DFT results

compound  symmetry  system  functional  result
Co₂Li₂O₁₁P₃  P1  -  DFT-r2SCAN  density ρ 3.01 g/cc; energy relative to competing phases 29 meV atom⁻¹; E_coh 5.13 eV atom⁻¹
Ga₂I₈Mn  C2/m  -  r²SCAN+U+rVV10  density ρ 4.68 g/cc; energy relative to competing phases 5 meV atom⁻¹
AgTeTl  Pnma  -  DFT-r2SCAN  density ρ 8.54 g/cc; energy relative to competing phases -11 meV atom⁻¹; E_coh 2.67 eV atom⁻¹
Re₂W₃  R-3m  -  DFT-PBEsol  density ρ 20.09 g/cc; mean NN distance 2.679 Å; lattice parameter a 4.420 Å; lattice parameter c 13.54 Å; ⟨d⟩ from the Re site to its 8 NNs 2.722 Å
Na6(C2)(CN2)2  C2/m  -  DFT-r2SCAN  density ρ 2.12 g/cc; E_coh 4.38 eV atom⁻¹
Hg₄In₃Mg₁₁  Fm-3m  -  DFT-r2SCAN  density ρ 5.58 g/cc; energy relative to competing phases 105 meV atom⁻¹; E_coh 1.64 eV atom⁻¹; total DOS at the Fermi energy 0.37 per eV per atom
NiTiIrO6  P312  -  r²SCAN+U  density ρ 7.12 g/cc; energy relative to competing phases 106 meV atom⁻¹; total DOS at the Fermi energy 0.03 per eV per atom
Mn₂P₂Th  I4/mmm  ISPIN = 1  DFT-r2SCAN  density ρ 8.81 g/cc; E_coh 4.65 eV atom⁻¹; total DOS at the Fermi energy 0.755 per eV per atom
AgF₄In  I-4m2  -  r²SCAN+rVV10  density ρ 4.64 g/cc; E_coh 3.77 eV atom⁻¹
BaGaO₇YZn₃  P6₃mc  -  r²SCAN+rVV10  density ρ 5.66 g/cc; energy relative to competing phases -15 meV atom⁻¹; E_coh 5.11 eV atom⁻¹
AuGa5  I4/mcm  -  DFT-PBEsol  density ρ 8.40 g/cc; total DOS at the Fermi energy 0.33 per eV per atom
CaN₂Ti  Pmmn  -  r²SCAN+rVV10  density ρ 3.64 g/cc; energy relative to competing phases -87 meV atom⁻¹; E_coh 5.88 eV atom⁻¹